Computed values

With DFT-PBEsol, we obtain for rhombohedral Al3Sc (R-3m) a volume of the unit cell (hexagonal axes) of 610.0 Å³ and a number of formula units Z of 9. With DFT (LDA), we obtain for monoclinic NbTaIn2O8 (P2) a cell volume of 141.6 Å³, a number of formula units Z of 1 and a volume per atom of 11.80 Å³. Calculations on rhombohedral Al4Ga3InSb8 (R3m) with DFT-PBEsol yield a cell volume V (hexagonal axes, 48 atoms) of 1420 Å³. With DFT-PBEsol, we obtain for tetragonal MnMgO2 (P4/mmm) (remark: not the ground state) a unit-cell volume (Z = 1) of 40.81 Å³ and a volume per atom of 10.20 Å³. Calculations on tetragonal Sn3Ru4Mn (I4/mmm) with DFT-PBEsol yield a cell volume V of 246.8 Å³, a number of formula units Z of 2 and a volume per atom of 15.43 Å³. With PET-MAD-S 1.6 (machine-learned potential), we obtain for tetragonal AgTa (P4/nmm) a volume of the unit cell of 70.39 Å³, a number of atoms in the cell of 4 and a volume per atom of 17.60 Å³. With DFT-r2SCAN, we obtain for orthorhombic Zn4Mg9Sc11 (Cmmm) a volume of the conventional unit cell (48 atoms) of 1045 Å³ and a volume per atom of 21.78 Å³. With mBEEF, we obtain for monoclinic GaCuBeSe3 (Cm) a cell volume (12 atoms) of 243.0 Å³. Calculations on RbTcF6 (R-3m) with DFT-r2SCAN yield a volume of the conventional unit cell (hexagonal axes, Z = 3) of 383.5 Å³. With DFT (LDA), we obtain for RuCu5 (P4/mmm) a unit-cell volume (6 atoms) of 67.93 Å³. Calculations on Na7Co2O6 (C2/c) with r2SCAN0 yield a conventional cell volume (60 atoms) of 834.6 Å³. With DFT-PBE, we obtain for cubic Fe4MnSi3 (Im-3m) a cell volume V of 170.6 Å³ and a number of atoms in the cell of 16.